tetragonal Rb2CaCl4 (I4/mmm); r2SCAN+rVV10; net magnetic moment 0.00 μB/formula unit
trigonal NaGeReO6 (P312); DFT-r2SCAN; net magnetic moment 0.00 μB/formula unit
C13H9MnNO5 (Imma); r2SCAN+rVV10; net magnetic moment 0.00 μB/formula unit
SrIr2As2 (I4/mmm); r2SCAN+rVV10; net magnetic moment 0.00 μB/formula unit
cubic Nd3PtCl3 (I4132); r2SCAN+rVV10 (remark: 4f moments left out); net magnetic moment 0.00 μB/formula unit
monoclinic ZrRu2O5 (C2/m); DFT-r2SCAN; net magnetic moment 0.00 μB/formula unit
calcite-type CoCO3; r2SCAN+U+rVV10; net magnetic moment 0.00 μB/formula unit
orthorhombic MnTaO5 (Pnma); r2SCAN+U; net magnetic moment 0.00 μB/formula unit
orthorhombic CsTe4 (Pbcm); r2SCAN+rVV10; net magnetic moment 0.00 μB/formula unit
InI3 (P21/c); r2SCAN+rVV10; net magnetic moment 0.00 μB/formula unit
tetragonal La3Mg (I4/mmm); DFT-r2SCAN; net magnetic moment 0.00 μB/formula unit
orthorhombic Si4C3NF (Pnma); DFT-r2SCAN; net magnetic moment 0.00 μB/formula unit